DFT results

BLYP+D3(BJ) predicts that magnesium cadmium oxide (Mg5CdO6) (Amm2) has a ΔHf of -2.74 eV atom⁻¹.
DFT-r2SCAN predicts that calcium ferrite-type CaAl2O4 (Pnma) has a ΔHf of -3.31 eV atom⁻¹. When CaAl2O4 (orthorhombic) is measured, the formation enthalpy is -2326 kJ/mol.
DFT-PBEsol gives As2GaN3 (P3m1) a ΔHf of 0.37 eV atom⁻¹.
DFT-r2SCAN predicts that NaLiOsCl6 (P-31c) has a ΔHf of -1.27 eV atom⁻¹.
DFT-r2SCAN predicts that ordered Mg0.75Zn0.25Ge0.5Si0.5O3 (P1) has a ΔHf of -2.58 eV atom⁻¹.
DFT-r2SCAN predicts that Sc3In5 (Cmmm) has a ΔHf of -0.48 eV atom⁻¹.
DFT (LDA) predicts that ordered In0.25Ga0.75P0.25Sb0.75 (Cm) has a ΔHf of 0.04 eV atom⁻¹.
DFT-r2SCAN gives ScF3 (Pm-3m) a ΔHf of -4.26 eV atom⁻¹. When it is measured, the formation enthalpy is -1658 kJ/mol (298 K).
BEEF-vdW gives InAsS (P2_1/m) a ΔHf of -0.35 eV atom⁻¹.
DFT-PBEsol gives AuSnIn2 intermetallic (Pm) a ΔHf of -0.10 eV atom⁻¹.
DFT-PBEsol gives cesium gold arsenide (Cs5AuAs2) (R-3m) a ΔHf of -0.41 eV atom⁻¹.
DFT-r2SCAN predicts that yttrium niobium silicide (Y3Nb2Si3) (P6_3/mcm) has a ΔHf of -0.66 eV atom⁻¹.
DFT-r2SCAN gives Zr8O3N (C2/m) a ΔHf of -1.78 eV atom⁻¹.
rVV10 predicts that ordered ZrMo0.5W0.5Se4 (Pm) (superlattice period 2 + 2) has a ΔHf of -0.76 eV atom⁻¹.
SevenNet-l3i5 (machine-learned potential) predicts that WPt5Al4 intermetallic (P4/mmm) has a ΔHf of -0.82 eV atom⁻¹.
DFT-HSE06 gives sodium barium tantalum oxide (NaBaTa2O6) (P4/mmm) a ΔHf of -2.84 eV atom⁻¹.
r²SCAN-L predicts that lead tin selenide (Pb7SnSe8) (Fm-3m) has a ΔHf of -0.65 eV atom⁻¹.
DFT-r2SCAN predicts that BaYMn2O6 (P4/mmm) (remark: doubtful: it includes the strain energy of another functional's geometry) has a ΔHf of -2.79 eV atom⁻¹.
DFT-r2SCAN gives Pd4Al intermetallic (P2_13) a ΔHf of -0.52 eV atom⁻¹.
r²SCAN+U gives zinc manganese oxide (ZnMnO2) (Pca2_1) a ΔHf of -1.83 eV atom⁻¹.
r²SCANh gives mercury gallium aluminum selenide (HgGaAlSe4) (I-4) a ΔHf of -0.76 eV atom⁻¹.
DFT-r2SCAN gives yttrium scandium antimonide (Y3Sc2Sb3) (P6_3/mcm) a ΔHf of -1.07 eV atom⁻¹.
DFT-r2SCAN gives Ca2PtAl3 intermetallic (P6_3/mmc) a ΔHf of -0.75 eV atom⁻¹.
DFT-r2SCAN predicts that La6PtN4 (Cmcm) has a ΔHf of -1.34 eV atom⁻¹.
DFT-r2SCAN gives monoclinic copper(II) fluoride (P2_1/c) a ΔHf of -1.83 eV atom⁻¹. Measurements on it find a formation enthalpy of -539 kJ/mol (298 K).
DFT-r2SCAN predicts that V3CP (Cmcm) has a ΔHf of -0.79 eV atom⁻¹.
DFT-r2SCAN predicts that lanthanum titanium aluminum germanide (LaTiAlGe2) (I-4m2) has a ΔHf of -0.68 eV atom⁻¹.
r²SCAN+rVV10 predicts that Sb4O5Cl2 (P2_1/c) has a ΔHf of -1.41 eV atom⁻¹. Experiment gives it a formation enthalpy of -354.5 kcal/mol (298 K).
r²SCAN+rVV10 gives lanthanum indium gallium iodide (LaIn2GaI6) (R3) a ΔHf of -0.90 eV atom⁻¹.
DFT-r2SCAN gives Sc2TeSe2 (Immm) a ΔHf of -1.77 eV atom⁻¹.
r²SCAN+rVV10 gives Y(NH3)(BH4)3 (monoammine yttrium borohydride) (Cmc2_1) a ΔHf of -0.36 eV atom⁻¹.
r²SCAN+SOC predicts that Ba3Ga2 intermetallic (C2/c) (remark: doubtful: it includes the strain energy of another functional's geometry) has a ΔHf of -0.40 eV atom⁻¹.